Compound	Symmetry	Functional	Unit-cell volume (hexagonal axes) [Å³]	Number of formula units Z
IrAl4	R-3m	PBEsol	229.8	3